Simulation summary

Task: estimate the r²SCAN result for ScRh3O6 (space group R-3).
Answer: mass per unit volume 6.88 g/cm³, energy above the convex hull of competing phases 45 meV atom⁻¹ and cohesive energy per atom 5.33 eV atom⁻¹

Q: What does r2SCAN+rVV10 give for Cs$_5$NbO$_4$F$_2$ (space group Amm2)?
A: The electric field gradient (EFG) V$_{zz}$ at niobium nuclei is 0.88 ×10²¹ V/m², the Nb quadrupolar asymmetry parameter η$_Q$ is 0.85, the Nb NQCC (absolute value) is 6.79 MHz, the highest pure quadrupole resonance frequency of niobium is 1.06 MHz, the electric field gradient (EFG) V$_{zz}$ at fluorine nuclei is 0.97 ×10²¹ V/m² and the F quadrupolar asymmetry parameter η$_Q$ is 0.54.

Task: estimate the r2SCAN+rVV10 result for Cu(O$_2$)F$_2$ (space group C2/m).
Answer: O NQCC (absolute value) 8.83 MHz, highest pure quadrupole resonance frequency of oxygen 2.65 MHz and electric field gradient (EFG) V$_{zz}$ at fluorine nuclei -7.98 ×10²¹ V/m²

Task: estimate the BLYP result for monoclinic BiMnO$_3$ (space group C2/c) (remark: of the electrons alone, at long wavelengths).
Answer: optical refractive index 2.95 and n$_{max}$ − n$_{min}$ 0.199

Q: What does DD-RSH-CAM give for interstitial Zn in 4H-ZnS (remark: further charges may be stable)?
A: The charge-state transition level (2+/+) referenced to the VBM is 2.86 eV, the charge-state transition level (2+/+) under the CBM is 1.27 eV, the charge-state transition level (+/0) referenced to the VBM is 3.10 eV and the charge-state transition level (+/0) under the CBM is 1.03 eV.

Q: What does HSE06 with spin–orbit coupling give for conduction-band electrons in Ag$_2$CuPSe$_4$ (space group I-4)?
A: The thermoelectric power at room temperature and a carrier density of 1e+18 cm⁻³ is -243 uV/K, the thermoelectric power at room temperature and a carrier density of 1e+19 cm⁻³ is -89 uV/K and the thermoelectric power at room temperature and a carrier density of 1e+20 cm⁻³ is -33 uV/K.

Q: What does r²SCAN give for La$_2$AgSn (space group P2$_1$/m)?
A: The plasma frequency is 1.78 eV, the RMS Fermi velocity is 2.85 ×10⁵ m/s, the ρλ is 46.3 ×10⁻¹⁶ Ω m², the ω$_p$,min is 1.58 eV, the plasma frequency along the direction where it is highest is 2.06 eV and the resistivity × MFP along the best axis is 35.1 ×10⁻¹⁶ Ω m².

Q: What does r²SCAN give for MnAl (space group R-3m)?
A: The maximum sphere-projected spin moment is 3.20 Bohr magnetons.
As measured, MnAl (τ, P4/mmm) has an ordered moment of 1.94 μB (for Mn).

Q: What does GGA-PBEsol give for Al$_5$As$_4$Sb (space group I-4) (uniaxial [001] strain of +0.8%) (remark: without LO-TO splitting)?
A: The highest optical phonon frequency at Γ is 346 cm-1.

Task: estimate the MACE-MPA-0 (machine-learned potential) result for ScRhPtPd (space group Pmmm).
Answer: average volume per atom 16 Å3/atom

Q: What does r2SCAN+rVV10 give for YPaSe$_4$ (space group C2/m)?
A: The energy above the ground-state hull is 25 meV atom⁻¹, the cohesive energy per atom is 5.43 eV atom⁻¹, the mass per unit volume is 5.84 g/cm³ and the formation enthalpy with spin-orbit coupling is -1.779 eV atom⁻¹.

Task: estimate the r²SCAN result for Dy$_3$NiGaSe$_7$ (space group P6$_3$) (remark: 4f moments left out).
Answer: maximum on-site magnetic moment 1.33 Bohr magnetons, net magnetization 0.00 T and ferromagnetic stabilization energy relative to the lowest competing magnetic order -30 meV per magnetic atom

Task: estimate the r2SCAN+rVV10 result for Cd$_2$TeSe (space group I-42d).
Answer: theoretical spin-orbit-corrected direct band-gap energy 0.85 eV

Task: estimate the r²SCAN result for K$_2$Na$_2$ZnP$_2$ (space group R-3m).
Answer: formation enthalpy -0.5 eV atom⁻¹

Q: What does r2SCAN+DMFT at 600 K with a fixed double counting give for MnCo5Al4 (space group P4/mmm)?
A: The smaller of the magnetic-ion shares of the valence and conduction band edge states in DMFT, taken as 0 when no gap exists or a wide band sets it is 0.00 % and the mean persistent Mn moment (DMFT) is 3.33 Bohr magnetons.

Q: What does r²SCAN give for SrZrWO$_6$ (space group P-31c) (remark: without LO-TO splitting)?
A: The highest optical phonon frequency at Γ is 790 cm-1.